DFT results

Compound, Space group, System, Theory, "4-phonon scattering normalised by total scattering for heat-transporting modes at 300 K (phonon Boltzmann equation, MLFF) [%]", Phonon MFP at 50% of cumulative κ_L at 300 K from the Boltzmann transport equation with an MLIP [nm], "a-axis lattice thermal conductivity at 300 K (BTE, machine-learned potential) [W/(m·K)]", bb component of the lattice thermal conductivity tensor at 300 K (BTE with MLIP force constants) [W/(m·K)], Phonon thermal conductivity along the c axis at 300 K from the BTE with an ML potential [W/(m·K)]
HgMg2Te3, "Cc, no. 9", temperature: 300, "Boltzmann equation in PET-MAD, on a structure that the potential relaxed and DFT didn't", 20.0, 97.8, 1.62, 1.04, 1.70